Ta3WIr4 in Pmmm, (010) surface, ending in TaWIr2 over Ta2Ir2 and, on the other side, ending in Ta2Ir2 over TaWIr2 by r2SCAN → γ_avg 3.36 J m-2, average isotropic surface stress (positive = tensile) 4.4 N/m
orthorhombic Ca3Pt2Cu in No. 62 by r2SCAN → modulus of elasticity in shear 24 GPa, elastic modulus (E) 63 GPa